formula, symmetry, method, result
MgPb2Sn2S5, "R3m, #160", PBEsol, unit cell volume (hexagonal axes) 699.1 Å³; number of atoms in the cell 30
AgZn2GaO4, I-42m, r²SCAN, unit cell volume 201.1 Å³; number of atoms in the cell 16; volume per atom 12.57 Å³
C2H18MgN2O12S2, "P-1, #2", r2SCAN+rVV10, unit cell volume 304.1 Å³; number of formula units Z 1
Ta3Nb, Fm-3m, PBE, unit cell volume 291.8 Å³; number of formula units Z 4
Ga2In3As3Sb2, Imm2, Hartree-Fock, unit cell volume 592.3 Å³; number of atoms in the cell 20
Na2CdZnF6, "Fm-3m, #225", MS2, unit cell volume 583.8 Å³; number of formula units Z 4
Zr2FeCo3, "R-3m, #166", r²SCAN, "unit cell volume (hexagonal axes, Z = 3) 256.9 Å³"
Al5GaSb6, "Cm, #8", PET-OMat-S (machine-learned potential), unit cell volume 725.0 Å³; number of atoms in the cell 24
Li4CuNCl2, "Immm, #71", PET-OMat-S (machine-learned potential), unit cell volume (16 atoms) 253.7 Å³
Mo2Pd10Cu3Ag, "Amm2, #38", EAM (force field), unit cell volume 475.6 Å³; number of formula units Z 2
CuAgCdGeTe4, "I-4, #82", r²SCAN, unit cell volume (Z = 2) 486.0 Å³
Al5P2As2Sb, Imm2, GFN1-xTB (tight binding), unit cell volume 443.0 Å³; number of formula units Z 2
ScMnS3, Pnma, r²SCAN, unit cell volume 361.4 Å³; number of atoms in the cell 20; volume per atom 18.07 Å³
RbAgTiF7, "P2_1, #4", r2SCAN+U, unit cell volume 313.4 Å³; number of formula units Z 2; volume per atom 15.67 Å³
cubic Laves phase CaAl2, -, PBEsol+D3, unit cell volume (Z = 8) 492.2 Å³
SbB2CO6, "P1, #1", r2SCAN+rVV10, unit cell volume 880.6 Å³; number of atoms in the cell 70